With r²SCAN, we obtain for Al1 Hf1 Na1 Se4 (space group C2/m, no. 12) a mass of selenium liberated in step 1 relative to initial sample mass of 31.8 %.